First-principles data

According to MACE-MPA-0 (machine-learned potential), antiperovskite La3InN (Pm-3m) has a unit-cell volume (5 atoms) of 133.9 Å³ and a volume per atom of 26.78 Å³. At the r²SCAN level, ScTi2N3 (#71) shows a unit-cell volume of 120.1 Å³, a number of atoms in the cell of 12 and a volume per atom of 10.01 Å³.